{"compound": "ZrFe6Ge6", "space_group": "P6/mmm", "system": "(10-11) surface, ending in 2 Ge over 3 Fe", "method": "r²SCAN", "moment within spheres of topmost atoms (Fe) [μB]": 2.78}
{"compound": "SnPdU (10-10) surface", "space_group": "P6_3/mmc, No. 194", "system": "PdSn termination above 2 U", "method": "r²SCAN", "moment within spheres of topmost atoms (U) [μB]": 2.49}
{"compound": "MoTiCrO6 (100) surface", "space_group": "P4_2nm, No. 102", "system": "3 O termination above CrTiMo", "method": "r2SCAN+U", "moment within spheres of topmost atoms (Cr) [μB]": 2.35, "moment within spheres of topmost atoms (Mo) [μB]": 0.46}
{"compound": "MoInO4 (010) surface", "space_group": "Cmmm, No. 65", "system": "O termination above InMoO2", "method": "r2SCAN+U", "moment within spheres of topmost atoms (Mo) [μB]": 0.52}
{"compound": "MgZnRhO4", "space_group": "Imma", "system": "(101) surface, ending in half a plane of Mg over Zn", "method": "r²SCAN", "moment within spheres of topmost atoms (Rh) [μB]": 0.42}
{"compound": "PdCeAs (10-10) surface", "space_group": "P6_3/mmc, No. 194", "system": "a half-occupied layer of Ce termination above PdAs", "method": "r²SCAN", "moment within spheres of topmost atoms (Ce) [μB]": 1.02}
{"compound": "Al3Ni2Ce (10-11) surface", "space_group": "P6/mmm, No. 191", "system": "a half-occupied layer of Al termination above Ni", "method": "r²SCAN", "moment within spheres of topmost atoms (Ce) [μB]": 0.85}
{"compound": "C4H8Cl2NpO3", "space_group": "C2/c", "system": "(110) surface, ending in H (out of HC) over H, C, half a plane of H, half a plane of C, half a plane of H, C, O, C (out of HC) and O", "method": "r2SCAN+rVV10", "moment within spheres of topmost atoms (Np) [μB]": 0.79}